Simulation summary

r²SCAN predicts that AuInTe2 in I-42m, #121 has a refractive indices for light polarised (across c) of 2.995 and a refractive indices for light polarised (along c) of 2.799. Experiment gives AuInTe2 (amorphous) a refractive index of 3.8 (film, at 650 nm).
r²SCAN predicts that Ba2GeTe2F2 in P-4m2, #115 has a refractive indices for light polarised (across c) of 2.682 and a refractive indices for light polarised (along c) of 2.238.
r²SCAN gives SrYAl3O7 in Cmm2, #35 a refractive indices for light polarised (along a) of 1.762, a refractive indices for light polarised (along b) of 1.734 and a refractive indices for light polarised (along c) of 1.742.
r²SCAN predicts that 2H-MoSeS in P63mc has a refractive indices for light polarised (across c) of 3.930 and a refractive indices for light polarised (along c) of 2.522.